Tl3CrPu2Se6 (No. 12)
functional: r2SCAN+rVV10
average QTAIM charge of Tl: 0.55 e
average QTAIM charge of Cr: 1.28 e
average QTAIM charge of Pu: 1.70 e
average QTAIM charge of Se: -1.05 e

VAu2 (No. 12)
functional: r2SCAN
ΔEf: -0.01 eV atom⁻¹

YZnGe (No. 194), neutral V_Zn, zinc-rich environment
functional: r2SCAN
unrelaxed formation energy E_f: 1.22 eV

Rb2Te3 (Immm)
functional: r2SCAN+rVV10
average QTAIM charge of Rb: 0.78 e
average QTAIM charge of Te: -0.52 e